Formula & Symmetry & System & Functional & Result \\
\hline
NdRbP4O12 & C2/c, No. 15 & absolute temperature 300 K & DFT (r2SCAN) & percentage ratio of third-order to harmonic forces under classical thermal sampling 13; percent of heat-carrying phonon scattering due to four-phonon processes 17; wave-like tunneling share of κL in percent 26 \\
TaInPdO6 & P42nm, No. 102 & absolute temperature 300 K & DFT (r2SCAN) & percentage ratio of third-order to harmonic forces under classical thermal sampling 14; percent of heat-carrying phonon scattering due to four-phonon processes 4; wave-like tunneling share of κL in percent 2 \\
Th3Bi4 & I-43d & at 300 K & r2SCAN+rVV10 & percentage ratio of third-order to harmonic forces under classical thermal sampling 15; percent of heat-carrying phonon scattering due to four-phonon processes 6; wave-like tunneling share of κL in percent 9 \\
NASICON-type MnTi4P6O24 & - & absolute temperature 300 K & r2SCAN+U & percentage ratio of third-order to harmonic forces under classical thermal sampling 13; percent of heat-carrying phonon scattering due to four-phonon processes 26; wave-like tunneling share of κL in percent 40 \\
Ag2TiTeO6 & R3 & at 300 K & DFT (r2SCAN) & percentage ratio of third-order to harmonic forces under classical thermal sampling 15; percent of heat-carrying phonon scattering due to four-phonon processes 14; wave-like tunneling share of κL in percent 17 \\
jeremejevite (Al6B5O15F3) & - & absolute temperature 300 K & DFT (r2SCAN) & percentage ratio of third-order to harmonic forces under classical thermal sampling 11; percent of heat-carrying phonon scattering due to four-phonon processes 2; wave-like tunneling share of κL in percent 8 \\
LiOH·H2O & C2/m, No. 12 & absolute temperature 300 K & r2SCAN+rVV10 & percentage ratio of third-order to harmonic forces under classical thermal sampling 24 \\
CoZnTeO6 & P-31c, No. 163 & absolute temperature 300 K & r2SCAN+U & percentage ratio of third-order to harmonic forces under classical thermal sampling 14; percent of heat-carrying phonon scattering due to four-phonon processes 7; wave-like tunneling share of κL in percent 5 \\
CaHI & P4/nmm, No. 129 & absolute temperature 600 K & r2SCAN+rVV10 & percentage ratio of third-order to harmonic forces under classical thermal sampling 28; percent of heat-carrying phonon scattering due to four-phonon processes 12; wave-like tunneling share of κL in percent 7 \\
MnIn4SnS8 & R3m & at 600 K & DFT (r2SCAN) & percentage ratio of third-order to harmonic forces under classical thermal sampling 28; percent of heat-carrying phonon scattering due to four-phonon processes 13; wave-like tunneling share of κL in percent 24 \\